Calculated properties

Within r2SCAN shifted to the HSE06 gap, Ba2CdZnAs2F2 (space group P-4m2) is found to have a RI at 589 nm (polarization ⊥ c) of 3.20 and an index of refraction for c-polarized light (589 nm) of 2.79.
Within r2SCAN+rVV10 shifted to the HSE06 gap, triclinic AgBSe2 (space group P-1, triclinic) is found to have a refractive index for 589 nm light polarised at an angle of 45° to the b-axis of 2.41, a refractive index at 589 nm in a direction 37° from the a axis of 2.78 and a refractive index for 589 nm light polarised at an angle of 46° to the b-axis of 3.11.
monoclinic C11H11BrN2O2 (space group P2_1, monoclinic) was studied in r2SCAN+rVV10 shifted to the HSE06 gap, where its RI at 589 nm (41° from the c axis) equals 1.67, its refractive index at 589 nm in a direction 47° from the a axis equals 1.80 and its RI at 589 nm (along b) equals 1.81.
Within r2SCAN+rVV10 shifted to the HSE06 gap, tetragonal CeOAt (space group P4/nmm, tetragonal) is found to have a RI at 589 nm (polarization ⊥ c) of 2.13 and an index of refraction for c-polarized light (589 nm) of 2.04.